{"compound": "YSc3Cu4", "space_group": "P4/mmm", "method": "DFT (r2SCAN)", "L*": 71, "CIELAB a*": 0.00, "CIELAB yellow-blue coordinate b*": 15, "CIELAB chroma": 15}
{"compound": "YNbC₂", "space_group": "No. 62", "method": "DFT (r2SCAN)", "L*": 72, "CIELAB a*": 1, "CIELAB yellow-blue coordinate b*": 4, "CIELAB chroma": 4}
{"compound": "spinel CuCo₂Se₄", "method": "DFT (r2SCAN)", "L*": 74, "CIELAB a*": -4, "CIELAB yellow-blue coordinate b*": 5, "CIELAB chroma": 6}
{"compound": "MnAuZn₂", "space_group": "No. 139", "method": "DFT (r2SCAN)", "L*": 77, "CIELAB a*": 3, "CIELAB yellow-blue coordinate b*": 8, "CIELAB chroma": 8}
{"compound": "Tm₂Pd₂Pb", "space_group": "No. 127", "method": "DFT (r2SCAN)", "L*": 78, "CIELAB a*": 0.00, "CIELAB yellow-blue coordinate b*": 0.00, "CIELAB chroma": 0.00}
{"compound": "FeNi₆As", "space_group": "No. 123", "method": "DFT (r2SCAN)", "L*": 85, "CIELAB a*": 1, "CIELAB yellow-blue coordinate b*": 3, "CIELAB chroma": 3}
{"compound": "Sr₂Rh₄PtB₄", "space_group": "No. 69", "method": "DFT (r2SCAN)", "L*": 76, "CIELAB a*": 4, "CIELAB yellow-blue coordinate b*": 10, "CIELAB chroma": 11}
{"compound": "Ca₃Cu₂Zn₂Si₄", "space_group": "No. 71", "method": "DFT (r2SCAN)", "L*": 73, "CIELAB a*": 0.00, "CIELAB yellow-blue coordinate b*": 1, "CIELAB chroma": 1}
{"compound": "ordered Hf₀.₇₅Ti₀.₂₅As", "space_group": "No. 156", "method": "DFT (r2SCAN)", "L*": 74, "CIELAB a*": 2, "CIELAB yellow-blue coordinate b*": 8, "CIELAB chroma": 9}
{"compound": "YbCuSi", "space_group": "No. 194", "method": "DFT (r2SCAN)", "L*": 86, "CIELAB a*": -1, "CIELAB yellow-blue coordinate b*": 9, "CIELAB chroma": 10}
{"compound": "Ti3VC2As2", "space_group": "P3m1", "method": "DFT (r2SCAN)", "L*": 74, "CIELAB a*": 4, "CIELAB yellow-blue coordinate b*": 4, "CIELAB chroma": 6}
{"compound": "ScIr₂Ga₃", "space_group": "No. 63", "method": "DFT (r2SCAN)", "L*": 78, "CIELAB a*": 0.00, "CIELAB yellow-blue coordinate b*": 6, "CIELAB chroma": 6}
{"compound": "YTi2Ir3", "space_group": "P4/mmm", "method": "DFT (r2SCAN)", "L*": 79, "CIELAB a*": 0.00, "CIELAB yellow-blue coordinate b*": 6, "CIELAB chroma": 6}
{"compound": "YNi₂Te₃", "space_group": "No. 11", "method": "DFT (r2SCAN)", "L*": 64, "CIELAB a*": -3, "CIELAB yellow-blue coordinate b*": 2, "CIELAB chroma": 3}
{"compound": "Ca₂Pt₄CuSb₃", "space_group": "No. 115", "method": "DFT (r2SCAN)", "L*": 74, "CIELAB a*": 4, "CIELAB yellow-blue coordinate b*": 2, "CIELAB chroma": 4}
{"compound": "Ca₃Mg₇Ag₂", "space_group": "No. 166", "method": "DFT (r2SCAN)", "L*": 90, "CIELAB a*": 3, "CIELAB yellow-blue coordinate b*": 8, "CIELAB chroma": 8}
{"compound": "Sr₂ScSnO₆", "space_group": "No. 225", "method": "DFT (r2SCAN)", "L*": 26, "CIELAB a*": -3, "CIELAB yellow-blue coordinate b*": -10, "CIELAB chroma": 11}
{"compound": "BaPt2BiSb", "space_group": "P21/m", "method": "r²SCAN+rVV10", "L*": 72, "CIELAB a*": 6, "CIELAB yellow-blue coordinate b*": 9, "CIELAB chroma": 11}
{"compound": "LaMg₄Ag", "space_group": "No. 189", "method": "DFT (r2SCAN)", "L*": 85, "CIELAB a*": -1, "CIELAB yellow-blue coordinate b*": 8, "CIELAB chroma": 8}
{"compound": "Ru₂HfIn", "space_group": "No. 123", "method": "DFT (r2SCAN)", "L*": 73, "CIELAB a*": 0.00, "CIELAB yellow-blue coordinate b*": -1, "CIELAB chroma": 1}
{"compound": "Sr₂LaGe₆", "space_group": "No. 191", "method": "DFT (r2SCAN)", "L*": 79, "CIELAB a*": -1, "CIELAB yellow-blue coordinate b*": 4, "CIELAB chroma": 4}
{"compound": "Mg₃Au₁₂Ga", "space_group": "No. 123", "method": "DFT (r2SCAN)", "L*": 83, "CIELAB a*": 5, "CIELAB yellow-blue coordinate b*": 7, "CIELAB chroma": 8}
{"compound": "Sr₄YTi₃O₁₂", "space_group": "No. 229", "method": "DFT (r2SCAN)", "L*": 43, "CIELAB a*": 0.00, "CIELAB yellow-blue coordinate b*": -6, "CIELAB chroma": 6}
{"compound": "CeMnSi₂", "space_group": "No. 63", "method": "DFT (r2SCAN)", "L*": 76, "CIELAB a*": 0.00, "CIELAB yellow-blue coordinate b*": 1, "CIELAB chroma": 1}